DFT-r2SCAN predicts that orthorhombic TlVO3 (Pbcm, #57) (remark: elastically unstable) has a C44 of 12.2 GPa, a C55 of -0.6 GPa and a C66 of 18.2 GPa.